Calculated properties

- C-doped hBN (dopants on B sites (-1,0), (1,1) and N sites (-1,-1), (0,0)) at a lattice strain of (−1, −1)%: PBE zero-phonon line 2.978 eV, Huang-Rhys factor S 0.815, Stark dipole 4.21 D, triplet above the ground state 2.65 eV